Within HSE06 + spin-orbit coupling, conduction electrons in CuIn2AsTe2 (space group I-4m2, No. 119) is found to have a Seebeck coefficient α for a doping density of 1e+18/cm³ at 300 K of -137 μV/K and a Seebeck coefficient α for a doping density of 1e+19/cm³ at 300 K of -46 μV/K.

Within HSE06, CsZn2ScBr8 (space group R-3, No. 148) is found to have a computed lowest direct bandgap of 3.63 eV and a computed Eg (with SOC) of 3.48 eV.

The (11-24) surface of W7MoSe16 (space group P-6m2) was studied in r2SCAN+rVV10, where its E_surf equals 1.09 J/m2.

RbPaBi2 (space group R-3m) was studied in r2SCAN+rVV10, where its principal EFG component Vzz at the Rb site equals -3.25 ×10²¹ V/m², its rubidium electric field gradient (EFG) asymmetry parameter equals 0.00, its absolute value of eQV_zz/h at the rubidium nucleus equals 10.5 MHz, its highest ν_NQR(Rb) equals 5.25 MHz, its principal EFG component Vzz at the Pa site equals 11.4 ×10²¹ V/m² and its protactinium electric field gradient (EFG) asymmetry parameter equals 0.00.